DFT results

Compound	Symmetry	Case	Theory	Remark	Result
triclinic C$_{16}$H$_{13}$ClN$_{2}$S	#2	-	HSE06	-	computed bandgap 2.42 eV
orthorhombic PtSi	#62	-	r2SCAN	-	worst-axis resistivity scaling figure of merit ρ$_{0}$ × λ 19.2 ×10⁻¹⁶ Ω m²
monoclinic HgMgS$_{2}$	#8	+2% biaxial strain in the (001) plane, other dimensions held	LDA	-	ΔE vs. the undeformed cell 8.096 meV per atom; average in-plane normal stress (+ tensile, − compressive) 2.643 GPa
Fe2AlO4	P4122	-	r2SCAN+U	-	total magnetic moment per atom 0.14 μB/atom
tetragonal AlCu$_{2}$GaSe$_{4}$	#121	Zn$_\text{Al}$, 1 in 5	HSE06	doubtful: it includes the strain energy of another functional's geometry	energy of substitution 1.32 eV
monoclinic C$_{15}$H$_{21}$BrO$_{2}$	#4	-	r2SCAN+rVV10	-	electric field gradient (EFG) V$_{zz}$ at bromine nuclei 73.0 ×10²¹ V/m²; asymmetry parameter of the electric field gradient at Br 0.08; magnitude of C$_{Q}$(Br) 545 MHz; highest NQR transition frequency for Br 273 MHz
monoclinic Cl$_{4}$F$_{2}$TaTl$_{2}$	#12	-	r2SCAN+rVV10	-	computed bandgap 1.39 eV
tetragonal Hf$_{2}$InW	#123	-	r2SCAN	-	real relative permittivity (n² − k²) at 633 nm 13; imaginary permittivity ε″ at 633 nm 19